Calculated properties

crystal, space group, functional, volume of the conventional unit cell [Å³], number of formula units Z, volume per atom [Å³]
Ca2SiGe3O10, No. 2, MACE-MPA-0+D3(BJ) (machine-learned potential), 178.4, 1, 11.15